Calculated properties

Crystal	Space group	Theory	Shear modulus [GPa]	Young's modulus [GPa]	Poisson ratio	Density [g/cm³]	Hydrostatic bulk modulus [GPa]	Universal anisotropy index
Mn4NbSc	R3m, No. 160	r2SCAN	77.6	168	0.08	6.33	67.5	0.13